Calculated properties

formula & space group & theory & result \\
\hline
Sb2TiAlO6 & Pmm2 & rev-vdW-DF2 & unit cell volume (10 atoms) 123.7 Å³; volume per atom 12.37 Å³ \\
RbAuPo & Pmma & r2SCAN+rVV10 & unit cell volume 222.3 Å³; number of formula units Z 2 \\
InGaN2 & R3m & GFN1-xTB (tight binding) & cell volume V (hexagonal axes) 179.2 Å³; number of formula units Z 3; volume per atom 14.93 Å³ \\
In3Ag5O4 & Cmmm & GGA-PBE & unit cell volume 424.0 Å³; number of atoms in the cell 24 \\
SrAl2C2 & P-3m1 & r2SCAN meta-GGA & conventional cell volume 70.60 Å³; number of atoms in the cell 5 \\
Mg2Ag6B & Fm-3m & rSCAN & unit cell volume 602.5 Å³; number of formula units Z 4 \\
ZrPtAl & Pnma & r2SCAN meta-GGA & cell volume V (Z = 4) 212.6 Å³ \\
La3Li3Sb4 & I-43d & GGA-PBEsol & unit cell volume (Z = 4) 966.6 Å³ \\
SrLaAu3 & Cmcm & GGA-PBEsol & volume of the conventional unit cell 517.2 Å³; number of atoms in the cell 20 \\
K2MgGeTe4 & I-42m & B3PW91 & volume of the conventional unit cell 549.7 Å³; number of formula units Z 2 \\
ZrZn2Al & P4/mmm & GGA-PBE & unit-cell volume (Z = 1) 67.57 Å³ \\
YSc2Pd3 & P4/mmm & GGA-PBEsol & cell volume V 110.8 Å³; number of formula units Z 1 \\
BiInO2 & Pnma & r2SCAN+rVV10 & cell volume 265.9 Å³; number of atoms in the cell 16; volume per atom 16.62 Å³ \\
RbAlMo2O8 (rubidium aluminum molybdate) & P-3m1 & r2SCAN meta-GGA & cell volume V 200.5 Å³; number of atoms in the cell 12 \\
RbAc2AgS4 & Cmcm & r2SCAN+rVV10 & cell volume 938.6 Å³; number of atoms in the cell 32 \\
RbNaMg2As2 & P4mm & r2SCAN meta-GGA & unit cell volume 162.0 Å³; number of formula units Z 1 \\
LiAu2 & Fd-3m & OFR2 & cell volume V 451.5 Å³; number of atoms in the cell 24 \\
Pb3GeO5 & P21 & r2SCAN meta-GGA & volume of the unit cell 311.6 Å³; number of formula units Z 2; volume per atom 17.31 Å³ \\
BaSrHfSnO6 & I-4 & GGA-PBE & cell volume (20 atoms) 285.0 Å³ \\
Sr2AgAuSb2 & P-6m2 & GGA-PBE & unit cell volume 173.8 Å³; number of atoms in the cell 6 \\
Na2Zn2O3 & C2/m & r2SCAN meta-GGA & cell volume 180.3 Å³; number of atoms in the cell 14; volume per atom 12.88 Å³ \\
CaLi & Pm-3m & HSE06 hybrid DFT & conventional cell volume 64.98 Å³; number of atoms in the cell 2; volume per atom 32.49 Å³ \\
CaZnPb & P63/mmc & r2SCAN meta-GGA & unit cell volume (6 atoms) 156.9 Å³ \\
RuW2NbO8 & Cmmm & PET-OMAD-S (machine-learned potential) & cell volume V 264.9 Å³; number of formula units Z 2 \\